According to r2SCAN+rVV10, C₇H₈N₂O₄ (space group No. 2) has a C 2p orbital occupancy per atom of 2.5, an occupied C 2p band centre relative to the VBM of -5.08 eV, a H 1s orbital occupancy per atom of 0.6, an occupied H 1s band centre relative to the VBM of -6.80 eV, an O 2p orbital occupancy per atom of 4.7 and an occupied O 2p band centre relative to the VBM of -3.14 eV. According to DFT-r2SCAN, YBiSe₃ (space group No. 160) has a shear modulus of elasticity of 16 GPa and a Young modulus of 39 GPa.